First-principles data

Task: estimate the r2SCAN result for tetragonal Ba₂Au₃Al₄Sn (P-4m2, no. 115).
Answer: heat of formation -0.59 eV per atom

Task: estimate the r2SCAN result for orthorhombic Ba₇Al₄Ge₉ (Fmm2, no. 42).
Answer: ρ_calc 4.91 g/cc, signed distance to the hull of all other phases (positive above) 2 meV per atom, E_coh per atom 3.80 eV per atom and DOS at the Fermi level 0.37 per eV per atom

Q: What does r2SCAN+rVV10 shifted to the HSE06 gap give for K2LiTmCl6 (P21/c) (remark: 4f levels left out)?
A: The direct absorption onset at α = 1 μm⁻¹ is 7.05 eV, the calculated offset of the absorption onset above the band gap is 0.06 eV, the direct absorption onset at α = 10 μm⁻¹ is 7.14 eV, the absorption coefficient at 589 nm from direct transitions is 0.00 per μm and the limiting efficiency of a 0.5-micrometre-thick solar cell based on the direct absorption spectrum is 0.0 %.

Task: estimate the r2SCAN result for ScVO3 (Ibca) (remark: the magnetic order is undecided).
Answer: largest atomic magnetic moment 1.55 μB, spontaneous magnetization 0.42 T and energy of the lowest non-ferromagnetic order relative to the ferromagnetic state 0.0 meV per magnetic atom

Q: What does r2SCAN give for orthorhombic Y₂FeIrAl₄ (Amm2, no. 38)?
A: The C44 is 39.8 GPa, the C55 is 54.3 GPa and the C66 is 84.7 GPa.

Task: estimate the r2SCAN result for tetragonal Ba₂PdCu₃Ge₄ (P-4m2, no. 115).
Answer: ε″ (interband, 0.5 eV) 57, ε″ (interband, 0.75 eV) 36, ε″ (interband, 1 eV) 29, ε″ (interband, 1.25 eV) 26, ε″ (interband, 1.5 eV) 16 and ε″ (interband, 2 eV) 11

Task: estimate the HSE06 result for orthorhombic Sr₂GaBiSb (Pmmn, no. 59).
Answer: calculated VBM–CBM gap 0.00 eV

Task: estimate the r2SCAN+rVV10 result for orthorhombic Rb₂CaPbBi₂ (Ibam, no. 72).
Answer: 4p-projected electron count per Rb site in the occupied bands 6.0, occupied Rb 4p band center relative to the valence band maximum -12.76 eV, 6s-projected electron count per Pb site in the occupied bands 1.9, occupied Pb 6s band center relative to the valence band maximum -8.26 eV, 6p-projected electron count per Pb site in the occupied bands 2.2 and 6s-projected electron count per Bi site in the occupied bands 1.8

Task: estimate the r2SCAN result for Mg3Rh2Pd (Cmmm).
Answer: resistivity–mean free path product along the worst axis 11.6 ×10⁻¹⁶ Ω m²

Task: estimate the r2SCAN result for monoclinic Ca₂LaNi₂ (C2/c, no. 15).
Answer: absolute value of eQV_zz/h at the lanthanum nucleus 45.6 MHz, highest zero-field quadrupole resonance frequency of the La nuclei 9.77 MHz, zz component of the Ni electric-field-gradient tensor in its principal axis system 3.78 ×10²¹ V/m², (Vxx − Vyy)/Vzz at the Ni site 0.43, absolute value of eQV_zz/h at the nickel nucleus 14.8 MHz and highest zero-field quadrupole resonance frequency of the Ni nuclei 7.62 MHz

Task: estimate the r2SCAN result for tetragonal CaFe₄Si₆ (I-42m, no. 121).
Answer: electron effective mass in the ab plane 2.8 mₑ and electron mass parallel to the c-axis 1.3 mₑ

Task: estimate the r2SCAN+rVV10 result for Ge(100) covered by AlInAs₂(100) [zincblende (110)], fit 3.
Answer: shortest interfacial contact distance 2.39 Å and interface dipole potential step ΔV -0.0805 eV

Task: estimate the r2SCAN result for the 121Sb Mössbauer parameters of hexagonal Ti₆Sn₂Sb (P-62m, no. 189).
Answer: isomer shift at Sb nuclei (InSb standard) 2.25 mm/s, Mössbauer quadrupole coupling of antimony 3.09 mm/s, zz component of the Sb electric-field-gradient tensor in its principal axis system -7.04 ×10²¹ V/m² and (Vxx − Vyy)/Vzz at the Sb site 0.00

Q: What does r2SCAN+rVV10 give for triclinic HgNb₆S₁₄ (P1, no. 1)?
A: The ρ_calc is 4.86 g/cc, the signed distance to the hull of all other phases (positive above) is 93 meV per atom and the E_coh per atom is 4.99 eV per atom.

Q: What does r2SCAN give for an orthorhombic YPtAl(101) slab (Pnma, no. 62) (terminated by YPt over Y)?
A: The surface energy per unit area is 1.31 J m-2.

Task: estimate the r2SCAN+rVV10 result for orthorhombic MnCoB (Ima2, no. 46) (remark: doubtful: the cell and its end members may not have kept one structure).
Answer: formation energy referenced to the I4/mcm phases of Mn₂B and Co₂B -128.0 meV per atom